Al2GaGeLa2 in P-6m2, No. 187 by SevenNet-0 (machine-learned potential) -> bulk modulus 64 GPa
Cu3Fe8O16Zn in P1, No. 1 by r2SCAN+U -> bulk modulus 183 GPa
FeLa2Mn3Si4 in P-4m2, No. 115 by r²SCAN -> bulk modulus 92 GPa
AgSe2Tm in P2_12_12_1, No. 19 by r²SCAN -> bulk modulus 60 GPa
LaInO3 (lanthanum indium oxide) in Imma, No. 74 by r²SCAN -> bulk modulus 152 GPa
Al2CuNb in P4/mmm, No. 123 by r²SCAN -> bulk modulus 148 GPa
Ba3Ga4 in Immm by r²SCAN -> bulk modulus 28 GPa
ScPd3Au3 in R-3 by GGA-PBEsol -> bulk modulus 168 GPa